Crystal	Symmetry	Theory	Result
YCuP₂	I4̄m2, #119	LDA	unit-cell volume (8 atoms) 133.3 Å³
Hf₂Pd₃Pt₃	Fmmm, #69	optB86b-vdW	unit-cell volume (32 atoms) 508.9 Å³; volume per atom 15.90 Å³
MgVSiO₄	Imma, #74	r²SCAN	unit-cell volume 270.2 Å³; number of formula units Z 4
Na₄Cr₃CoO₈	P2/m, #10	PBE+U	unit-cell volume (16 atoms) 167.2 Å³
TlBa₅I₄	I4/m, #87	r2SCAN+rVV10	unit-cell volume 871.4 Å³; number of formula units Z 2
SrMgAg2In2	P-3m1	r²SCAN	unit-cell volume 149.3 Å³; number of atoms in the cell 6; volume per atom 24.88 Å³
CdNi₂O₃	P2₁/m, #11	r2SCAN+U	unit-cell volume 124.8 Å³; number of atoms in the cell 12; volume per atom 10.40 Å³
TiGeO₄	I4̄m2, #119	SCAN+rVV10	unit-cell volume 131.4 Å³; number of formula units Z 2
CoO₂	C2/m, #12	r²SCAN	unit-cell volume (Z = 2) 61.26 Å³
PrMoN₃	I4₁, #80	r²SCAN	unit-cell volume (Z = 32) 2346 Å³
La₃YBiSb₃	Amm2, #38	PET-OMat-S (machine-learned potential)	unit-cell volume 548.2 Å³; number of atoms in the cell 16
Mn₃SeTe₂	P3̄m1, #164	GGA-PBEsol	unit-cell volume (6 atoms) 122.7 Å³; volume per atom 20.45 Å³